DD-r2SCANH with spin-orbit coupling gives SrBiO₂Br (Cmcm) a calculated energy gap of 5.04 eV.

HSEsol predicts that RaSrI₄ (P2₁/m) has a calculated lowest direct bandgap of 4.20 eV, a ρ_calc of 5.55 g/cm^3 and an E_hull (compound itself excluded from the hull) of 19 meV/atom.

DFT-r2SCAN predicts that Ni7O8 (Fm-3m) has a formation energy of -1.16 eV per atom.

PBE+D3(BJ) gives cristobalite-type BAsO₄ a formation energy of -1.65 eV per atom.

PBEsol, quasi-harmonic to first order predicts that SrErMg₂ (P4/mmm) has a PBEsol coefficient of linear thermal expansion (CLTE) at 300 K, averaged over the three axes of 17.9 ×10⁻⁶ K⁻¹, a linear thermal expansivity α averaged from 300 K to 1000 K using the PBEsol functional of 18.4 ×10⁻⁶ K⁻¹, a PBEsol Grüneisen parameter γ at 300 K of 1.17 and a PBEsol thermal pressure coefficient at 300 K of 1.60 MPa/K.

r2SCAN+rVV10 gives PbSnF₂ (P6₃/mmc) a total magnetic moment per atom of 0.00 Bohr magnetons per atom.

DFT-PBEsol predicts that a Ga atom occupying a Pb lattice site in PdPb₂ (I4/mcm) (1/16 substitution) (remark: doubtful: it includes the strain energy of another functional's geometry) has a substitution energy E_sub of 0.03 eV.

DFT-HSE06 predicts that K₂AgAs (Cmcm) has a calculated lowest direct bandgap of 1.98 eV.

r2SCAN+rVV10, from the optical spectrum predicts that Lu₂Ni₂Pb (Cmmm) (wavelength: 633, thickness: 10) has a plasma frequency ωp of the free electrons of 4.98 eV.

optB86b-vdW gives HgSb₂O₆ (P3̄1m) a cell volume per atom of 13.5 A^3/atom.

DFT-r2SCAN predicts that LiTi₄Si₄ (C2/m) has an ω_max(Γ) without LO-TO splitting of 659 cm^-1, a min. optical phonon freq. of 135 cm^-1 and a r.m.s. frequency √⟨ω²⟩ of the vibrational modes of 324 cm^-1.

r2SCAN+rVV10 predicts that a two-dimensional structure of SnBiSbTe₄ (R3̄m) (number of layers: 1) has a cleavage energy of 0.30 J/m².